Sc3In3TiS8 (R-3m) was studied in r²SCAN, where its formation energy equals -1.50 eV atom⁻¹.
Within strained cells' stresses (r2SCAN+rVV10), ordered Mg₀.₂Zn₀.₈Se (I-4) (temperature: 600, bands: hse06, carriers: electrons, doping: 19) is found to have a P-wave modulus (AMSET input) of 99 GPa.
In the lab, Mg2C3 (Pnnm) shows a formation enthalpy of 79.5 kJ/mol (298 K). Within LDA, α-Mg₂C₃ (remark: doubtful: it includes the strain energy of another functional's geometry) is found to have a formation energy of 0.18 eV atom⁻¹.
RbLu(NH₂)₄ (C2/c) was studied in HSE06, where its theoretical minimum direct band gap equals 3.99 eV and its theoretical Eg (with SOC) equals 3.95 eV.
TiRuCu₄ (F-43m) was studied in PBEsol, where its electronic DOS in a window of about ±0.2 eV centered on the Fermi energy equals 1.051 states/eV per atom, its G_VRH equals 54.61 GPa, its VRH-averaged elastic modulus E equals 149.8 GPa, its elastic stiffness constant C11 equals 312.6 GPa, its elastic stiffness constant C12 equals 135.9 GPa and its elastic stiffness constant C44 equals 39.16 GPa.
Within r2SCAN + spin-orbit coupling, p-type conduction in SnSO₄ (P-1) is found to have a thermopower at 900 K for a doping level of 1e+18 cm⁻³ of 662 μV/K, a thermopower at 900 K for a doping level of 1e+19 cm⁻³ of 464 μV/K, a thermopower at 900 K for a doping level of 1e+20 cm⁻³ of 270 μV/K and a thermopower at 900 K for a doping level of 1e+21 cm⁻³ of 103 μV/K.
FeNi₂ (Cmcm) was studied in r²SCAN, where its interband part of Im ε(ω) at a photon energy of 3 eV equals 16 and its interband part of Im ε(ω) at a photon energy of 5 eV equals 4.8.
AlN(10-10) [P6₃mc] with an AlGaN₂(010) [Pmc2₁] [wurtzite (10-10)] overlayer was studied in r2SCAN+rVV10 with HSE06 band edges, where its VBO (AlGaN₂ relative to AlN) equals 0.377 eV and its CBO (AlGaN₂ relative to AlN) equals -0.879 eV.
R3m MoS2(0001) on Cmc21 SrBi2Ta2O9(110) was studied in r2SCAN+rVV10 with HSE06 band edges, where its VBO (MoS₂ relative to SrBi₂Ta₂O₉) equals 1.32 eV and its CBO (MoS₂ relative to SrBi₂Ta₂O₉) equals -1.01 eV.
Within r2SCAN+rVV10, CaHg₂Cl₆ (P-1) is found to have an electron effective mass along a direction 29° from [1−10] of 0.45 m0, an effective mass mn* for electrons 18° away from the c axis of 0.70 m0 and an electron effective mass along a direction 24° from [110] of 0.78 m0.
Within r²SCAN, MgAu(SeO₃)₂ (C2/m) is found to have a hull distance of 103 meV per atom, a cohesive energy per atom of 3.78 eV atom⁻¹, a ρ of 5.31 g/cc and a formation energy per atom including spin-orbit coupling of -1.057 eV atom⁻¹.
Within PET-MAD-S 1.6 (machine-learned potential), Ca₃Cu₂O₅ (Immm) (+1% biaxial strain in the (010) plane) is found to have a V/N of 12.3 Å^3/atom.
Within r2SCAN+rVV10 with HSE06 band edges, a native yttrium interstitial (Yᵢ) in Y₂Te₃ (R-3m) (remark: further charges may be stable) is found to have a ZPL of the conduction-band-to-defect transition (initial charge state +3) of 0.90 eV, a dFC (electron capture, initial charge state +3) of 0.12 eV, a peak emission energy Eem for electron capture at charge +3 (if radiative) of 0.78 eV and an emission linewidth at room temperature for electron capture by the +3 charge state of 0.19 eV.
Sn(100) on top of Sr-terminated SrHfO₃(010) (orthorhombic perovskite type) was studied in r2SCAN+rVV10 with HSE06 band edges, where its Schottky barrier height for electrons equals 2.07 eV.
Mg5Rh6In (Immm) was studied in r²SCAN, where its elastic tensor component C11 equals 237 GPa, its elastic tensor component C12 equals 100 GPa, its elastic tensor component C13 equals 69.5 GPa, its elastic tensor component C22 equals 207 GPa, its elastic tensor component C23 equals 100 GPa and its elastic tensor component C33 equals 235 GPa.
Electron transport in Cu₂ZnSnTe₂Se₂ (C2) was studied in r2SCAN + spin-orbit coupling (remark: The undoped crystal's own electrons and holes change the coefficient by 10 μV/K or more up to 10¹⁹ per cm³ at 300 K, up to 10¹⁹ at 600 K and up to 10²⁰ at 900 K, and the second set's often at heavier doping and lower temperature too. Those values hang on the gap, and on giving electrons and holes the same relaxation time. r2SCAN usually makes a gap too narrow. HSE06 gives these bands a gap of 0.50 eV), where its thermopower at room temperature for a doping level of 1e+18 cm⁻³ equals -118 μV/K, its thermopower at room temperature for a doping level of 1e+19 cm⁻³ equals -162 μV/K, its thermopower at room temperature for a doping level of 1e+20 cm⁻³ equals -63 μV/K and its thermopower at room temperature for a doping level of 1e+21 cm⁻³ equals -20 μV/K.